First-principles data

crystal & space group & method & distance to the convex hull [meV per atom] & cohesive energy E$_c$ [eV/atom] & density of states at the Fermi level [per eV per atom] & band-structure Sommerfeld coefficient γ$_{band}$ [mJ/(mol K²)] & density [g cm⁻³] \\
\hline
NbV$_2$Ga$_2$ & C2/m, monoclinic & r2SCAN meta-GGA & 100 & 4.53 & 0.48 & 5.70 & 7.46 \\